First-principles data

[r2SCAN] Ti4Hf4ScN11 in P-1, #2, He interstitial: He binding energy (one added atom) = -0.83 eV, partial atomic volume of a single added He atom = 5.9 Å3, change in total magnetization of the cell upon insertion of one He atom = 0.00 μ_B
[r2SCAN] Hf6Ti2N9 in Immm, interstitial He: He binding energy (one added atom) = -0.77 eV, partial atomic volume of a single added He atom = 1.4 Å3, change in total magnetization of the cell upon insertion of one He atom = 0.00 μ_B
[r2SCAN] TaTi4N4 in I4/m, #87, He interstitial (remark: in a cell of 18 atoms): He binding energy (one added atom) = -3.80 eV, partial atomic volume of a single added He atom = 3.8 Å3